Simulation summary

| formula | symmetry | method | max. long-lived d moment (PM state) [μ_B] | largest instantaneous d-electron local moment [μ_B] |
|---|---|---|---|---|
| CuAu-I-type PtMn | - | PBEsol+DMFT | 3.754 | 3.885 |
| NiAg2CuO4 | P2/m | PBEsol+DMFT | 1.766 | 1.828 |